Computed values

| formula | symmetry | method | result |
|---|---|---|---|
| Ba$_3$Pd$_8$Au | R3m | DFT-r2SCAN | E above hull 83 meV atom⁻¹; atomization energy per atom 4.00 eV atom⁻¹; DOS at the Fermi level 0.62 per eV per atom; unrenormalized Sommerfeld coefficient γ$_0$ 17.5 mJ/(mol K²); density 9.82 g/cc; formation energy with SOC -0.466 eV atom⁻¹ |
| Y$_4$ZnSe$_3$ | I4/mmm | DFT-r2SCAN | E above hull 13 meV atom⁻¹; atomization energy per atom 4.83 eV atom⁻¹; DOS at the Fermi level 0.34 per eV per atom; unrenormalized Sommerfeld coefficient γ$_0$ 6.48 mJ/(mol K²); density 5.63 g/cc |
| Ru4Al13 | C2/m | DFT-r2SCAN | E above hull 0.0 meV atom⁻¹; atomization energy per atom 4.80 eV atom⁻¹; DOS at the Fermi level 0.26 per eV per atom; unrenormalized Sommerfeld coefficient γ$_0$ 10.5 mJ/(mol K²); density 4.87 g/cc |
| Ag$_7$S$_5$ | C2/m | DFT-r2SCAN | E above hull 65 meV atom⁻¹; atomization energy per atom 2.95 eV atom⁻¹; DOS at the Fermi level 0.31 per eV per atom; unrenormalized Sommerfeld coefficient γ$_0$ 8.8 mJ/(mol K²); density 6.53 g/cc |
| Mg$_3$MnCo$_2$ | Fd$\bar{3}$m | DFT-r2SCAN | E above hull 102 meV atom⁻¹; atomization energy per atom 2.94 eV atom⁻¹; DOS at the Fermi level 0.64 per eV per atom; unrenormalized Sommerfeld coefficient γ$_0$ 9.00 mJ/(mol K²); density 4.27 g/cc |
| TiPdAs | P$\bar{6}$2m | DFT-r2SCAN | E above hull 36 meV atom⁻¹; atomization energy per atom 4.67 eV atom⁻¹; DOS at the Fermi level 0.13 per eV per atom; unrenormalized Sommerfeld coefficient γ$_0$ 0.90 mJ/(mol K²); density 8.02 g/cc |
| Pd$_3$AgSb$_8$ | R$\bar{3}$ | DFT-r2SCAN | E above hull 42 meV atom⁻¹; atomization energy per atom 3.18 eV atom⁻¹; DOS at the Fermi level 0.34 per eV per atom; unrenormalized Sommerfeld coefficient γ$_0$ 9.7 mJ/(mol K²); density 8.16 g/cc; formation energy with SOC -0.215 eV atom⁻¹ |
| Sn$_2$BiSb | R$\bar{3}$m | r²SCAN+rVV10 | E above hull 40 meV atom⁻¹; atomization energy per atom 3.04 eV atom⁻¹; DOS at the Fermi level 0.43 per eV per atom; unrenormalized Sommerfeld coefficient γ$_0$ 4.08 mJ/(mol K²); density 7.96 g/cc; formation energy with SOC 0.033 eV atom⁻¹ |
| Y$_2$FeIrO$_7$ | Imma | r²SCAN+U | E above hull 0.0 meV atom⁻¹; DOS at the Fermi level 0.09 per eV per atom; unrenormalized Sommerfeld coefficient γ$_0$ 2.2 mJ/(mol K²); density 6.84 g/cc; formation energy with SOC -2.530 eV atom⁻¹ |
| Ag$_5$BiSe$_5$ | C2/m | DFT-r2SCAN | E above hull 82 meV atom⁻¹; atomization energy per atom 2.77 eV atom⁻¹; DOS at the Fermi level 0.37 per eV per atom; unrenormalized Sommerfeld coefficient γ$_0$ 9.6 mJ/(mol K²); density 7.37 g/cc; formation energy with SOC -0.087 eV atom⁻¹ |
| CeEuAu$_2$ | P2$_1$/m | DFT-r2SCAN | E above hull 8 meV atom⁻¹; atomization energy per atom 4.08 eV atom⁻¹; DOS at the Fermi level 0.86 per eV per atom; unrenormalized Sommerfeld coefficient γ$_0$ 8.08 mJ/(mol K²); density 10.61 g/cc |
| YIr$_2$Ge$_2$ | I4/mmm | DFT-r2SCAN | E above hull 12 meV atom⁻¹; atomization energy per atom 6.06 eV atom⁻¹; DOS at the Fermi level 0.34 per eV per atom; unrenormalized Sommerfeld coefficient γ$_0$ 4.00 mJ/(mol K²); density 11.72 g/cc; formation energy with SOC -0.812 eV atom⁻¹ |
| ZrPdCuAl | P$\bar{3}$m1 | DFT-r2SCAN | E above hull 28 meV atom⁻¹; atomization energy per atom 4.93 eV atom⁻¹; DOS at the Fermi level 0.51 per eV per atom; unrenormalized Sommerfeld coefficient γ$_0$ 4.80 mJ/(mol K²); density 7.37 g/cc |
| Ba$_2$PtZn$_3$Ga$_4$ | P$\bar{4}$m2 | DFT-r2SCAN | E above hull 59 meV atom⁻¹; atomization energy per atom 3.03 eV atom⁻¹; DOS at the Fermi level 0.41 per eV per atom; unrenormalized Sommerfeld coefficient γ$_0$ 9.6 mJ/(mol K²); density 7.20 g/cc; formation energy with SOC -0.474 eV atom⁻¹ |
| SrLaSn$_6$ | R$\bar{3}$m | DFT-r2SCAN | E above hull 47 meV atom⁻¹; atomization energy per atom 3.62 eV atom⁻¹; DOS at the Fermi level 0.52 per eV per atom; unrenormalized Sommerfeld coefficient γ$_0$ 9.92 mJ/(mol K²); density 6.84 g/cc; formation energy with SOC -0.460 eV atom⁻¹ |
| Zr$_2$Ti$_3$Ni$_4$ | P2$_1$/c | DFT-r2SCAN | E above hull 43 meV atom⁻¹; atomization energy per atom 5.24 eV atom⁻¹; DOS at the Fermi level 0.89 per eV per atom; unrenormalized Sommerfeld coefficient γ$_0$ 18.81 mJ/(mol K²); density 6.73 g/cc |